DFT results

Formula & Symmetry & System & Theory & Result \\
\hline
Al$_{2}$InSc$_{5}$ & I4/mcm, no. 140 & - & r2SCAN & E$_{hull}$ 46 meV/atom; cohesive energy (E$_{coh}$) 4.11 eV atom⁻¹; total DOS at the Fermi energy 0.71 per eV per atom; band value of the electronic specific heat coefficient 13.36 mJ/(mol K²); mass density 3.64 g/cm³ \\
C$_{4}$Cr$_{4}$Sc & I4/m, no. 87 & pressure: 6 GPa & PBEsol+DMFT & linear specific heat coefficient γ 21.078 mJ/(mol K²) \\